First-principles data

crystal	symmetry	theory	result
CsCl-type ReTi	-	DFT (PBEsol)	directionally averaged linear coefficient of thermal expansion (CTE) at 300 K 6.256 ×10⁻⁶ K⁻¹; mode-averaged Grüneisen parameter at T = 300 K 1.771; heat capacity at constant pressure (300 K) 47.26 J/(mol K); entropy at 298.15 K 59.36 J/(mol K)
BaHgAsH	P3m1	r2SCAN, harmonic	r²SCAN-calculated S_vib at 298 K 147.6 J/(mol K); minimum r2SCAN phonon frequency at cell-doubling zone-boundary points (negative if imaginary) 35 1/cm; ω_max(Γ) (r2SCAN, no LO-TO splitting) 965 1/cm; first moment of the normalized r2SCAN phonon density of states 278 1/cm; zero-point energy (r2SCAN) 51.7 meV per atom; r2SCAN imaginary soft-mode frequency (most negative value, 0 if none) 0 1/cm